Simulation summary

formula; symmetry; case; functional; mean atomic volume [Å^3/atom]
BaMg3La2; P4/mmm; -; MS0; 34
Cu2CdSiTe4; C2; -; GGA-PBEsol; 27
TiV2Mo3B4; Amm2; -; r²SCAN; 11
SrLa2Cu3Ag3; P-62m; uniaxial strain ∥ [11-20]: -1.6%; r²SCAN; 23
AuCoO2; R-3m; -; r²SCAN; 11
Ga5PAsSb3; R3m; uniaxial strain ∥ [11-20]: +1%; r²SCAN; 26
TlIn4S5Br; Pmn21; -; r²SCAN+rVV10; 24
Pb2GaNbO6; I4/m; -; GGA-PBEsol; 12